Q: What does r2SCAN give for Co2Cu2NiAg in Amm2, #38 (remark: another spin order may be lower)?
A: The magnetic moment per formula unit is 4.25 μB.

Task: estimate the r2SCAN result for Mg4MnTaN6 in C2/m, #12.
Answer: total spin moment 2.03 μB/formula unit

Q: What does PBEsol give for CsFeI3 in C2/m, #12 (remark: another spin order may be lower)?
A: The total spin moment is 4.0 μB per formula unit.

Q: What does r2SCAN give for Pm2Ag in P4/mmm (remark: 4f moments left out)?
A: The total magnetic moment per formula unit is 0.00 μB.

Task: estimate the r2SCANh result for InAlP2 in Pna21.
Answer: magnetic moment 0.00 μB per formula unit

Q: What does r2SCAN+U give for thallium(I) hexafluoroantimonate (TlSbF6) in R-3m, #166?
A: The magnetic moment is 0.00 μB per formula unit.

Task: estimate the LDA result for TaNbWVO8 in Pm, #6 (remark: another spin order may be lower).
Answer: net magnetic moment 1.49 μB per formula unit

Q: What does r2SCAN give for Sr4O3 in P4/nmm?
A: The net magnetic moment per f.u. is 0.00 Bohr magnetons.

Q: What does PBEsol+SOC give for TiFe3Tl2 in P4/mmm (remark: doubtful; another spin order may be lower)?
A: The net moment per formula unit is 5.83 μB.

Q: What does optB86b-vdW give for Fe3Sn in P63/mmc?
A: The magnetic moment per formula unit is 6.51 μB.

Task: estimate the PBE result for TaV3Pd2C in Fd-3m, #227.
Answer: total spin moment per formula unit 0.00 μB

Q: What does r2SCAN give for ThAg2 in P6/mmm, #191?
A: The net moment is 0.00 μB/formula unit.

Q: What does r2SCAN give for Th4PaO10 in I4/m, #87?
A: The total magnetic moment is 1.00 μB/formula unit.

Q: What does r2SCAN+U give for Na3Mn2Sb3O12 in P1, #1?
A: The net magnetic moment is 0.00 μB per formula unit.

Q: What does PBEsol give for Pt8NiPd in P4/m (remark: another spin order may be lower)?
A: The net moment per formula unit is 1.45 μB.

Q: What does r2SCAN+SOC give for TaCo4Al3 in I4/mmm?
A: The total spin moment is 2.24 μB/formula unit.

Task: estimate the r2SCAN result for Ce5Mg8Ge8 in C2/m, #12.
Answer: net moment per formula unit 5.63 μB

Task: estimate the r2SCAN result for Ru2CrGe in Fm-3m.
Answer: net moment 0.00 μB/formula unit

Q: What does r2SCAN give for MoO3 in P63/m?
A: The total spin moment per formula unit is 0.00 μB.

Task: estimate the r2SCAN+rVV10 result for LiY3Te4 in I4/mmm, #139.
Answer: magnetic moment 0.00 μB/formula unit

Q: What does PBEsol give for zinc-blende InSb in F-43m?
A: The M_tot is 0.00 μB per formula unit.

Task: estimate the r2SCAN+D4 result for IrTeCl in P-3m1.
Answer: magnetic moment 0.00 μB/formula unit

Task: estimate the r2SCAN result for Mn3Al2Si4 in I4/mmm, #139 (remark: the magnetic order is undecided).
Answer: net moment 1.0 μB/formula unit

Q: What does r2SCAN+rVV10 give for PdPtSeBr2 in Imm2, #44?
A: The magnetic moment is 0.00 μB/formula unit.

Q: What does r2SCAN+D4 give for W10O29 in P2/m, #10?
A: The net magnetic moment is 0.00 μB per formula unit.

Q: What does r2SCANh give for Ca7SnMo8O32 in I-4, #82?
A: The magnetic moment is 0.00 μB per formula unit.

Q: What does LDA (VWN) give for NaCl-type plutonium antimonide (remark: other calculations of this phase find no net moment)?
A: The magnetic moment is 5.01 μB per formula unit.

Q: What does r2SCAN+rVV10 give for Cs15SrTa8I48 in C2 (remark: the magnetic order is undecided)?
A: The total spin moment is 9.00 μB/formula unit.

Task: estimate the r2SCAN result for GdBiO3 in R-3, #148.
Answer: net moment per formula unit 0.00 μB

Task: estimate the r2SCAN+rVV10 result for monoclinic copper germanium sulphide in Cc, #9.
Answer: net moment per formula unit 0.00 μB

Q: What does r2SCAN+U give for Cu4FeAl3O8 in R-3m, #166?
A: The total magnetic moment is 0.00 μB/formula unit.

Task: estimate the r2SCAN result for Li6MgTe4 in Cmcm, #63.
Answer: total spin moment per formula unit 0.00 μB